Computed values

## F₆NbSn (space group C2/m)
r²SCAN results
formation energy relative to the convex hull: 99 meV per atom
cohesion energy: 4.74 eV atom⁻¹
density ρ: 3.57 g/cc
SOC-corrected formation energy: -2.865 eV atom⁻¹

## tetragonal TlSe (space group I4/mcm)
r2SCAN+rVV10 results
formation energy relative to the convex hull: 0.0 meV per atom
cohesion energy: 2.90 eV atom⁻¹
density ρ: 8.32 g/cc
SOC-corrected formation energy: -0.329 eV atom⁻¹
measured: density = 8.15 g/cm³ (tetragonal), formation enthalpy = -61.3 kJ/mol (298 K)

## K4IBr3 (space group Pm-3m)
r2SCAN+rVV10 results
formation energy relative to the convex hull: 16 meV per atom
cohesion energy: 3.09 eV atom⁻¹
density ρ: 2.92 g/cc
SOC-corrected formation energy: -1.886 eV atom⁻¹

## K2TlRhF6 (space group Fm-3m)
r²SCAN results
formation energy relative to the convex hull: 74 meV per atom
cohesion energy: 3.78 eV atom⁻¹
density ρ: 4.50 g/cc
SOC-corrected formation energy: -2.313 eV atom⁻¹

## BiMgSbSr₂ (space group Cmc2₁)
r2SCAN+rVV10 results
formation energy relative to the convex hull: 1 meV per atom
cohesion energy: 3.25 eV atom⁻¹
density ρ: 5.08 g/cc
SOC-corrected formation energy: -1.032 eV atom⁻¹

## F₄O₂PuRb₂ (space group C2/m)
r²SCAN results
formation energy relative to the convex hull: 0.0 meV per atom
cohesion energy: 4.64 eV atom⁻¹
density ρ: 5.42 g/cc
SOC-corrected formation energy: -3.128 eV atom⁻¹

## NpPo₂Rb (space group R3̄m)
r2SCAN+rVV10 results
remark: Three compounds that might be among its lowest competing phases, Np5Po3 (structure by analogy, space group P6_3/mcm, with 16 atoms in its primitive cell), Np3Po4 (structure by analogy, space group I-43d, with 14 atoms in its primitive cell) and Np2Po3 (structure by analogy, space group I-42d, with 40 atoms in its primitive cell), went uncalculated, so the energy above the hull may be too low
formation energy relative to the convex hull: 0.0 meV per atom

## Ca₂O₆TiV (space group P2₁/c)
r2SCAN+U results
formation energy relative to the convex hull: 7 meV per atom
density ρ: 4.16 g/cc

## I₆Li₂O₁₈Pt (space group P3)
r²SCAN results
formation energy relative to the convex hull: 0.0 meV per atom
cohesion energy: 3.07 eV atom⁻¹
density ρ: 5.29 g/cc
SOC-corrected formation energy: -0.556 eV atom⁻¹

## C4H12N10O8 (space group P-1)
r2SCAN+rVV10 results
formation energy relative to the convex hull: 390 meV per atom
cohesion energy: 4.17 eV atom⁻¹
density ρ: 1.78 g/cc

## C₁₆H₁₄I₂N₂ (space group P2₁/c)
r2SCAN+rVV10 results
formation energy relative to the convex hull: 288 meV per atom
cohesion energy: 4.90 eV atom⁻¹
density ρ: 2.05 g/cc
SOC-corrected formation energy: 0.056 eV atom⁻¹

## CuO₂Rb₅Te (space group P4/mmm)
r2SCAN+rVV10 results
formation energy relative to the convex hull: 0.0 meV per atom
cohesion energy: 3.03 eV atom⁻¹
density ρ: 3.74 g/cc
SOC-corrected formation energy: -1.201 eV atom⁻¹